Calculated properties

hexagonal TiS₂ [#194] by GFN1-xTB (tight binding) (remark: doubtful: it relaxed to a cell whose proportions differ from the given one's by over 8%) → cell volume (Z = 2) 102.4 Å³
hexagonal PbMn₃ [#194] by DFT (r2SCAN) → cell volume (8 atoms) 145.5 Å³
Ti4ZnInN2 [P-6m2] by MACE-MPA-0 (machine-learned potential) → cell volume (Z = 1) 112.0 Å³
cubic BeLiGe [#216] by DFT (PBEsol) → cell volume (Z = 4) 162.8 Å³